crystal & space group & functional & remark & result \\
\hline
tetragonal FeCa₂O₃Br & P4/nmm & BEEF-vdW & not the ground state & total magnetic moment 4.32 μB per formula unit \\
orthorhombic AlZn₃Zr₃ & Imm2 & DFT (r2SCAN) & - & magnetic moment 0.89 μB per formula unit \\